First-principles data

DFT-r2SCAN predicts that Ba2Ir2Ga2B in C2/m has an elastic constant C11 of 99.3 GPa, an elastic constant C12 of 22.9 GPa, an elastic constant C13 of 27.8 GPa, an elastic constant C22 of 117 GPa, an elastic constant C23 of 35.6 GPa and an elastic constant C33 of 54.8 GPa.

MS2 gives Nb₃GeO₆ in P6₃22 a DOS within ~0.4 eV of E_F of 0.419 states/eV per atom.

DFT-PBEsol gives Be₄CsP₃ in P4/mmm (pressure: 4 GPa) a volume per atom of 15.5 Å³/atom.

r2SCAN+rVV10 predicts that BiAg₃Ba₂Sb₄ in P4̄m2 has a formation energy per atom of -0.48 eV atom⁻¹.

DFT-r2SCAN predicts that GaMnCrTa in F4̄3m has a total magnetic moment per atom of 0.75 μB/atom.

DFT-r2SCAN predicts that Ni₂₁Hf₈ in P1̄ has a resistivity–mean free path product along the worst axis of 29.6 ×10⁻¹⁶ Ω m².

DFT-r2SCAN gives Zr3Cu2 in P4/mmm a spontaneous magnetization of 0.16 T and a degree of spin polarisation at the Fermi energy of 12 %.

DFT-r2SCAN gives Ti₄GePN₂ in P6̄m2 a Fermi-level density of states of 0.37 per eV per atom.